r2SCAN+rVV10 run on Mg₆SSe₅ (space group C2/m) finished: volume of the unit cell = 475.7 Å³, number of formula units Z = 2, volume per atom = 19.82 Å³
r2SCAN+U run on Ba₂MnO₅Sc (space group Pmc2₁) finished: volume of the unit cell (Z = 2) = 267.8 Å³
rigid-ion Morse (force field) run on GeO₆Sc₂Zn (space group P6̄m2) finished: volume of the unit cell = 115.1 Å³, number of formula units Z = 1
r²SCAN run on Zr3TiC2Sb2 (space group P3m1) finished: volume of the unit cell = 137.9 Å³, number of formula units Z = 1
GGA-PBE run on diamond-cubic germanium finished: volume of the unit cell = 191.9 Å³, number of atoms in the cell = 8
MS0 run on Ru3P2 (space group P-3m1) finished: volume of the unit cell (Z = 1) = 67.98 Å³
r2SCAN+D3(BJ) run on Bi₂OS₂ (space group P4/nmm) finished: volume of the unit cell = 216.5 Å³, number of atoms in the cell = 10, volume per atom = 21.65 Å³
HSE06+D3 run on Al₂BrITe₂ (space group P1) finished: volume of the unit cell (6 atoms) = 225.5 Å³
HSE run on CsRbH2S2 (space group Pm) finished: volume of the unit cell = 178.5 Å³, number of formula units Z = 1
GGA-PBEsol run on Ta6SnSi (space group Pm-3) finished: volume of the unit cell = 138.3 Å³, number of atoms in the cell = 8
r²SCAN run on Nb2Pt3 (space group I4/mmm) finished: volume of the unit cell = 160.1 Å³, number of formula units Z = 2
r²SCAN run on BiNi₄Sc (space group F4̄3m) finished: volume of the unit cell (24 atoms) = 335.8 Å³